{"formula": "2H-NbSe2", "sg": "P63/mmc", "xc": "r2SCAN+rVV10", "barrier to sliding [meV/Å²]": 1.88, "barrier to sliding, at the harder gap if there are two [meV/Å²]": 1.88}
{"formula": "CdI2-type germanium(IV) sulfide", "xc": "r2SCAN+D4", "barrier to sliding [meV/Å²]": 1.72, "barrier to sliding, at the harder gap if there are two [meV/Å²]": 1.72}
{"formula": "HfTa2Se6", "sg": "C2/m, No. 12", "xc": "r2SCAN+D4", "barrier to sliding [meV/Å²]": 2.20, "barrier to sliding, at the harder gap if there are two [meV/Å²]": 2.20}
{"formula": "Ge2Te3", "sg": "R-3, No. 148", "xc": "r2SCAN+rVV10", "barrier to sliding [meV/Å²]": 5.81, "barrier to sliding, at the harder gap if there are two [meV/Å²]": 5.81}
{"formula": "1T-silicon ditelluride", "xc": "r2SCAN+rVV10", "barrier to sliding [meV/Å²]": 1.94, "barrier to sliding, at the harder gap if there are two [meV/Å²]": 1.94}
{"formula": "1T-titanium diselenide", "sg": "P-3m1, No. 164", "xc": "optB88-vdW", "barrier to sliding [meV/Å²]": 3.36, "barrier to sliding, at the harder gap if there are two [meV/Å²]": 3.36}
{"formula": "Te2Se", "sg": "P3m1, No. 156", "xc": "r2SCAN+D4", "barrier to sliding [meV/Å²]": 2.52, "barrier to sliding, at the harder gap if there are two [meV/Å²]": 2.52}
{"formula": "α-antimony(III) telluride", "xc": "r2SCAN+rVV10", "barrier to sliding [meV/Å²]": 2.81}